At the LDA level, RuPt₂Al₄ (R3̄m) (-2% uniaxial strain along [0001]) shows a density of states within about 0.2 eV of the Fermi level of 0.277 states/eV per atom. At the r²SCAN level, Mg₂AgGe (P4/mmm) shows a reflectance (450 nm) of 74 %, a reflectance (550 nm) of 82 %, a reflectance (633 nm) of 86 % and a reflectance (650 nm) of 86 %. According to MS-B86bl, zinc-blende gallium nitride (F4̄3m) has a theoretical smallest direct gap of 1.757 eV. Experimentally, it has a band gap of 3.3 eV (zincblende, low temperature). At the r²SCAN level, Fr₂KGdF₆ (P1̄) shows a site moments (Gd) of 6.83 μB. At the GGA-PBEsol level, Ir₆Pt₂B₈IBr₂ (P1̄) shows a volume of 18.8 Å³ per atom. According to r²SCAN+rVV10, Rb₃BAsP (Cc) has a field gradient Vzz (B) of -2.76 ×10²¹ V/m², a field gradient's asymmetry (B) of 0.01, a quadrupole coupling size (B) of 2.71 MHz, a highest NQR line (B) of 1.35 MHz, a field gradient Vzz (As) of -1.70 ×10²¹ V/m² and a field gradient's asymmetry (As) of 0.61. According to LDA, LaCePt₂In₆ (Amm2) has a density of states within about 0.4 eV of the Fermi level of 1.351 states/eV per atom, a spin polarisation near the Fermi level of 45.58 % and a largest spin moment on one atom of 0.741 μB. At the r²SCAN level, SrCa2Si6 (C2/m) shows a mean Bader charge (Sr) of 1.32 e, a mean Bader charge (Ca) of 1.37 e and a mean Bader charge (Si) of -0.68 e. According to r²SCAN with HSE06 band edges, Er on Sm's site in Sm(IO3)3 (P21/c) has an emission width at 300 K (hole capture at charge -2) of 0.60 eV. According to r²SCAN+rVV10, Gd₃RuO₇ (Cmcm) has a density of 8.01 g/cm³, an energy above competing phases of -14 meV/atom and a cohesive energy of 6.61 eV/atom. According to r²SCAN+rVV10, a hexagonal PtSb(101̄0)/hexagonal PdTe(101̄0) junction has a work of separation of 1.51 J/m², a shortest distance across of 2.77 Å and a contact potential of -0.261 eV. According to r²SCAN shifted to the HSE06 gap + spin-orbit coupling, uranyl tellurite (Pbcm) has a refractive index at 589 nm (along a) of 2.13, a refractive index at 589 nm (along b) of 2.11 and a refractive index at 589 nm (along c) of 2.24. Experimentally, UTeO5 (schmitterite, Pca21) has a refractive index of 2.05 (at 589 nm, middle principal value). At the r²SCAN level, the Na₅Ta₁₂N₂₀(153̄) surface (C2/m) shows a work function of 3.07 eV. According to r²SCAN, Mg₂Ir₂Ge (Immm) has a permittivity at 633 nm (ε1) of -1.7 and a permittivity at 633 nm (ε2) of 12. At the r²SCAN level, Mg5Zn4Ga (P4/mmm) shows an elastic constant (C11) of 68.0 GPa, an elastic constant (C12) of 49.4 GPa, an elastic constant (C13) of 52.0 GPa, an elastic constant (C33) of 65.1 GPa, an elastic constant (C44) of 40.8 GPa and an elastic constant (C66) of 45.2 GPa. According to r²SCAN, Y₃Pt (Cmcm) has a plasma frequency of 2.18 eV, a rms Fermi velocity of 2.20 ×10⁵ m/s, a resistivity times mean free path of 25.0 ×10⁻¹⁶ Ω m², a lowest plasma frequency of 1.50 eV, a highest plasma frequency of 2.60 eV and a resistivity times mean free path along best axis of 19.2 ×10⁻¹⁶ Ω m². According to r²SCAN+rVV10, Ca2SnS4 (Cmmm) has a highest phonon frequency of 355 cm-1, a highest longitudinal phonon frequency at gamma of 355 cm-1, a mean phonon frequency of 204 cm-1, a Debye temperature of the mean phonon frequency of 392 K, a widest phonon gap of 0 cm-1 and a zero point energy of 38.0 meV/atom. At the r²SCAN level, the (010) surface of Co3Pd8 (C2/m) shows a surface energy of 1.77 J/m². According to r²SCAN, Ba₃InTe₂O₉ (P3̄m1) has a plasma frequency of 2.60 eV, a rms Fermi velocity of 4.59 ×10⁵ m/s, a resistivity times mean free path of 36.9 ×10⁻¹⁶ Ω m², a lowest plasma frequency of 2.51 eV, a highest plasma frequency of 2.64 eV and a resistivity times mean free path along best axis of 34.8 ×10⁻¹⁶ Ω m². According to r²SCAN+U, CoFeGe₂O₆ (C2/c) has an electrons per atom (filled shells, Co 3d) of 7.2, a band centre from the valence band top (filled shells, Co 3d) of -3.79 eV, an electrons per atom (filled shells, Fe 3d) of 6.2, a band centre from the valence band top (filled shells, Fe 3d) of -3.40 eV, an electrons per atom (filled shells, Ge 4s) of 0.5 and a band centre from the valence band top (filled shells, Ge 4s) of -9.59 eV. At the HSE level, a neutral I-on-Pb antisite in CsPbI3 (Cmcm) (30-atom cell) (remark: doubtful: a missing or small moment may come from starting with too little spin, or none) shows a theoretical widest gap near the Fermi level of 1.580 eV and a theoretical gap between filled and empty levels of 0.000 eV. According to r²SCAN+rVV10, CaGa₄Se₇ (Pmn2₁) has a distance to the next valence band of 0.00 eV. According to r²SCAN, CuAlSeS (Cc) (at 600 K) has a lattice thermal conductivity (a) of 2.6 W/(m K), a lattice thermal conductivity (b) of 2.4 W/(m K) and a lattice thermal conductivity (c) of 2.8 W/(m K). At the HSE level, RbMgH₂F (P4/mmm) shows a theoretical band gap of 3.80 eV. According to GGA-PBEsol, the (10-10) surface of LiRh2Ga3 (P-3m1) has a surface energy of 1.28 J/m². At the r²SCAN level, Sc2Co3Ru (P63/mmc) shows a log moment slope with log volume of 1.23. According to r²SCAN, Gd₂NiRu₃ (R3̄m) has a shear modulus of 38 GPa and a Young's modulus of 106 GPa. At the r²SCAN with HSE06 band edges level, a V_Te center in indium tellurate (P321) (site 1a at 0 0 0) shows a unpaired electrons (charge +2) of 0.00, a unpaired electrons (charge +1) of 1, a unpaired electrons (charge 0) of 0.00, a unpaired electrons (charge -2) of 0.00 and a unpaired electrons (charge -3) of 1. At the r²SCAN level, HfIr₂Au (P4/mmm) shows an interband ε2 (0.5 eV) of 27, an interband ε2 (0.75 eV) of 33, an interband ε2 (1 eV) of 26, an interband ε2 (1.25 eV) of 20, an interband ε2 (1.5 eV) of 23 and an interband ε2 (2 eV) of 22. According to r²SCAN+rVV10, C₃₄H₂₂N₄O₈ (P1̄) has an energy above hull of 205 meV/atom, a cohesive energy of 5.46 eV/atom and a density of 1.64 g/cm³. At the r²SCAN+U level, K₁₁Mn₄O₁₆ (I4̄2m) shows a volume of 17.4 Å³ per atom. At the r²SCAN level, LiSrAl3N4 (P-1) (remark: without LO-TO splitting) shows a highest zone-center phonon frequency of 840 cm⁻¹.